Computed values

At the r2SCAN+U and HSE06 level, CuCrF5 in C2/c shows a highest longitudinal-optic (LO) polar mode frequency of 754 1/cm.